MgPtIn [P-62m]
functional: DFT-r2SCAN
formation energy relative to the convex hull: 51 meV/atom
cohesive energy: 3.91 eV atom⁻¹
electronic density of states at the Fermi level N(EF): 0.32 per eV per atom
unrenormalised electronic heat capacity coefficient: 2.28 mJ/(mol K²)
ρ: 9.87 g/cc
ΔHf (incl. SOC): -0.617 eV atom⁻¹